Calculated properties

Crystal & Symmetry & System & Functional & Result \\
\hline
monoclinic VTe2 & - & (20-1) face, outermost layer 2 Te, subsurface Te & r2SCAN+rVV10 & site-projected magnetic moment of the outermost V atoms 1.71 Bohr magnetons \\
calcium ruthenium oxide CaRuO3 & #62 & (100) face, outermost layer 2 O, subsurface Ca & DFT (r2SCAN) & site-projected magnetic moment of the outermost Ru atoms 1.09 Bohr magnetons \\
scandium iron silicide Sc3Fe2Si3 & #63 & (010) face, outermost layer 2 Sc, subsurface 2 Si & DFT (r2SCAN) & site-projected magnetic moment of the outermost Fe atoms 1.77 Bohr magnetons \\
gadolinium ruthenium phosphide GdRu2P2 & #139 & (103) face, outermost layer Ru, subsurface P & DFT (r2SCAN) & site-projected magnetic moment of the outermost Gd atoms 7.08 Bohr magnetons \\